Computed values

At the r2SCAN level, Al3 Ti4 (P6/mmm) shows an imaginary part of the dielectric constant due to interband transitions at 0.5 eV of 82, an imaginary part of the dielectric constant due to interband transitions at 0.75 eV of 59, an imaginary part of the dielectric constant due to interband transitions at 1 eV of 42, an imaginary part of the dielectric constant due to interband transitions at 1.25 eV of 33, an imaginary part of the dielectric constant due to interband transitions at 1.5 eV of 31 and an imaginary part of the dielectric constant due to interband transitions at 2 eV of 20.
According to r2SCAN+rVV10, a-Ta–Te–O (14 at.% Ta, 17.1 at.% Te and 69 at.% O) (remark: a learned potential made the glass) has a dens. of 6.25 g/cc.
According to r2SCAN, Ti8NiRh3 (P4/mmm) has a λ at the reflectance dip of 740 nm and a reflectivity at the dip of 58 %.
According to PBEsol, Cd2 K2 S1 Se2 (C2/m) (remark: without LO-TO splitting) has a maximum zone-center phonon frequency (no LO-TO splitting) of 335 cm⁻¹.
According to r2SCAN+rVV10, C3H11IN2 (P21/c) has a mh* (∥ a) of 1.4 m_e and a mh* (⊥ ab plane) of 43 m_e.
According to r2SCAN, Cd3HgTe4 (Fmm2) (+1.5% uniaxial strain along [110]) has an orientationally averaged effective hole mass (harmonic average) of 0.167 m_e.
At the r2SCAN level, B1 Sc3 Sn1 (Pm-3m) (remark: without LO-TO splitting) shows a maximum zone-center phonon frequency (no LO-TO splitting) of 485 cm⁻¹.
According to r2SCAN+rVV10, Fm-3m ThSe(100) on I-42d AgInSe2(101) has a minimum distance across the interface d_min of 2.93 Å and an interfacial dipole shift of -1.93 eV.
At the PBEsol level, Al3 Ga2 N6 Sc1 (P3m1) shows a C13 of 107.1 GPa, a C33 of 330.4 GPa, a C44 of 64.83 GPa, a Poisson's ratio (Hill) of 0.296, an aggregate compressional wave velocity VP of 8.399 km/s and a S-wave velocity of the polycrystalline material of 4.519 km/s.
According to r2SCAN+rVV10 with HSE06 band edges, interstitial H in MgCdTe2 (I-42d) (in the growth that favours it most) has a formation energy (EF = Eg/2) of 2.11 eV.
At the r2SCAN level, Ba1 Cu2 F8 (C2) shows an electron effective mass along a direction 32° from [100] of 6.8 m_e, an electron m* (∥ b) of 8.2 m_e and an electron effective mass at 32° from the normal to the ab plane of 8.5 m_e.
According to r2SCAN with HSE06 band edges, a nitrogen atom occupying an oxygen lattice site in In1 O3 Sc1 (R-3) (remark: further charges may be stable) has an unpaired electron count at charge +3 of 0.00, an unpaired electron count at charge 0 of 1 and an unpaired electron count at charge -1 of 0.00.